crystal	symmetry	system	functional	remark	result	experiment
argutite (germanium dioxide)	-	-	PET-OMAD, Reuss's bound at 300 K, on a structure that the potential relaxed and DFT didn't	-	bulk modulus K 209 GPa	bulk modulus 257.6 GPa (rutile, ultrasonics)
IrZn5Ti2	No. 139	-	DFT (PBEsol)	-	mass density 8.992 g/cm³; avg. NN distance r_NN 2.653 Å; a-axis length 5.306 Å; cell parameter along the c axis 8.066 Å; average distance from Ir to its 12 nearest neighbors 2.720 Å; average distance from Zn to its 12 nearest neighbors 2.720 Å	-
In2TlSr8	No. 12	-	DFT (r2SCAN)	-	thallium electric field gradient (V_zz) 11.3 ×10²¹ V/m²; EFG asymmetry parameter η at the Tl site 0.17; indium electric field gradient (V_zz) -7.39 ×10²¹ V/m²; EFG asymmetry parameter η at the In site 0.67; magnitude of the In quadrupole coupling constant 138 MHz; position of the highest-frequency peak in the indium NQR spectrum 22.1 MHz	-
HgAgLiBr4	No. 74	-	r2SCAN+rVV10 shifted to the HSE06 gap	-	refractive index along the a axis at 589 nm 2.27; refractive index for 589 nm light polarised parallel to the b-axis 2.38; real part of the refractive index for E ∥ c at 589 nm 2.34	-
SnPdS	No. 29	holes	r2SCAN + spin-orbit coupling	The undoped crystal's own electrons and holes change the coefficient by 10 μV/K or more up to 10¹⁹ per cm³ at 300 K, up to 10²⁰ at 600 K and up to 10²⁰ at 900 K, and the second set's often at heavier doping and lower temperature too. Those values, of which some even have their sign reversed, hang on the gap, and on giving electrons and holes the same relaxation time. r2SCAN usually makes a gap too narrow. HSE06 gives these bands a gap of 0.33 eV	thermoelectric power at 300 K and a carrier density of 1e+18 cm⁻³ 122 μV/K; thermoelectric power at 300 K and a carrier density of 1e+19 cm⁻³ 352 μV/K; thermoelectric power at 300 K and a carrier density of 1e+20 cm⁻³ 191 μV/K; thermoelectric power at 300 K and a carrier density of 1e+21 cm⁻³ 61 μV/K	-
Hf2ZrS2Se4	No. 164	-	hybrid DFT (HSE06)	-	calculated E_gap 1.0 eV	-
Sr3Y2O6	I4/mmm	-	r2SCAN shifted to the HSE06 gap	-	direct absorption onset at α = 1 μm⁻¹ 5.19 eV; calculated offset of the absorption onset above the band gap 1.11 eV; direct absorption onset at α = 10 μm⁻¹ 5.65 eV; α at 589 nm (direct transitions only) 0.00 per μm; photovoltaic efficiency limit of a 0.5 μm film from direct optical transitions 0.0 %	-
Ni6MnV	No. 123	-	r2SCAN + spin-orbit coupling	-	V orbital moment for magnetization along the c axis -0.003 Bohr magnetons; V orbital magnetic moment (spin quantization axis along a) -0.002 Bohr magnetons	-
nickel(III) sulfate	No. 148	-	r2SCAN+U	-	largest atomic magnetic moment 1.78 Bohr magnetons; volume magnetization μ_0M 0.00 T; ferromagnetic stabilization energy relative to the lowest competing magnetic order -20 meV per magnetic atom	-
sodium yttrium bromide	No. 14	-	r2SCAN+rVV10	-	mass density 3.69 g/cm³; E_compound − E_competing phases 7 meV per atom; energy of cohesion 3.59 eV per atom	-
Be15SnGe16P32	P-4	-	hybrid DFT (HSE06)	-	total magnetic moment per atom 0.0 μB/atom	-
GaCo2Dy6	No. 71	-	DFT (r2SCAN)	-	bulk modulus K 57 GPa	-
barium diselenide	No. 8	-	r2SCAN+rVV10	-	electron effective mass m* 0.55 m_0	-
ReZnSr2O6	No. 14	-	DFT (r2SCAN)	-	dE_g/dP 4.0 meV/GPa; calculated hydrostatic deformation potential of the gap (dE_g/dlnV) -0.59 eV; calculated derivative of the smallest direct gap with respect to ln V -0.53 eV; volume dependence of the magnetic moment, ∂ln m/∂ln V 0.66; bulk modulus B 147 GPa	-
C14H11N3O4	P21	-	r2SCAN+rVV10	-	mean net atomic charge of C from Bader analysis 0.28 e; mean net atomic charge of H from Bader analysis 0.19 e; mean net atomic charge of O from Bader analysis -0.89 e; mean net atomic charge of N from Bader analysis -0.80 e	-
fcc Cu(111) on trigonal GaPO4(0001)	-	-	r2SCAN+rVV10	-	shortest nearest-neighbor distance across the interface 1.97 Å; interfacial dipole -1.41 eV	-
Ag3Te	Pm-3m	-	DFT (r2SCAN)	-	electronic density of states N(E_F) with SO coupling 0.20 per eV per atom	-
InCuO3	No. 160	-	DFT (r2SCAN)	-	mass density 6.67 g/cm³; E_compound − E_competing phases 85 meV per atom; energy of cohesion 4.12 eV per atom; density of states at the Fermi level 0.34 per eV per atom	-
BaSc2P4O14	No. 2	temperature: 600 K	DFT (r2SCAN)	-	phonon thermal conductivity along the a axis 1.5 W/(m K); b-axis lattice thermal conductivity 1.4 W/(m K); κ_L,c 1.6 W/(m K)	-
Sc5Ga2	Ibam	-	DFT (r2SCAN)	-	avg. Bader vol. (Sc) 15.6 Å3; avg. Bader vol. (Ga) 36.1 Å3	-
Cu3Co3La3Ca2Li	No. 5	-	PET-OMat-S (machine-learned potential)	-	isotropic aggregate V_S 1.803 km s⁻¹; Debye temperature Θ_D from the average sound velocity 215.3 K	-
stannite copper manganese tin selenide	No. 121	(001) surface plane, outermost layer a half-occupied layer of Cu, subsurface 2 Se, pattern: 1 of 2 that end so	DFT (r2SCAN)	-	on-site magnetic moment μ of the outermost Mn atoms 4.28 Bohr magnetons	-
Be2Si2AsP3	No. 5	-	DFT (r2SCAN)	-	E_above_hull 4 meV per atom; energy of cohesion 4.15 eV per atom; mass density 2.92 g/cm³	-
UMn2Tl3Se6	No. 12	-	r2SCAN+rVV10	-	local magnetic moment on Mn 4.38 Bohr magnetons; local magnetic moment on U 1.61 Bohr magnetons	-
SnGa2Au2Sr	No. 164	(11-20) surface plane, film thickness 9.0 Å	HSE12s	-	density of states within about 0.2 eV of the Fermi energy 0.358 states/eV per atom	-
ordered GeSe0.75Te0.25	No. 65	-	SevenNet-l3i5 (machine-learned potential)	-	shear modulus (VRH average) 33.25 GPa; modulus of elasticity (Hill average) 82.55 GPa; Hill-averaged Poisson ratio 0.241; longitudinal wave velocity of the polycrystalline aggregate 4.143 km s⁻¹; isotropic aggregate V_S 2.419 km s⁻¹; Debye temperature Θ_D from the average sound velocity 277.2 K	-
HfTi2Te6	P-31m	-	r2SCAN+D3(BJ)	without LO-TO splitting	top zone-centre optical mode 251 cm-1	-
Li2BaSi	Pmmn	holes	r2SCAN + spin-orbit coupling	The undoped crystal's own electrons and holes change the coefficient by 10 μV/K or more up to 10²⁰ per cm³ at 300 K, up to 10²⁰ at 600 K and up to 10²⁰ at 900 K, and the second set's often at heavier doping and lower temperature too. Those values hang on the overlap, and on giving electrons and holes the same relaxation time. r2SCAN can close a real gap. HSE06 gives these bands no gap	maximum PF/τ at 300 K 2.6 ×10¹⁰ W/(m K² s); maximum PF/τ at 600 K 6.6 ×10¹⁰ W/(m K² s); maximum PF/τ at 900 K 11 ×10¹⁰ W/(m K² s)	-
GaAg2BSe4	No. 82	(102) surface plane, outermost layer 2 Se, subsurface Ag2GaBSe, from the bulk band edges	DFT (r2SCAN)	-	surface EA 4.3 eV	-
AmS2I2	No. 2	-	r2SCAN+rVV10	-	E_above_hull 56 meV per atom; energy of cohesion 3.35 eV per atom; mass density 5.56 g/cm³; spin-orbit-corrected formation energy per atom -1.033 eV per atom	-
SrPb2O2Se	P21/m	-	DFT (r2SCAN)	-	hole mass along the b-axis 0.69 m_0; hole eff. mass (7° from [101]) 1.3 m_0; hole eff. mass (7° from [10−1]) 1.9 m_0	-
Al6PdGe2	No. 189	-	DFT (r2SCAN)	-	enthalpy of formation -0.1 eV per atom	-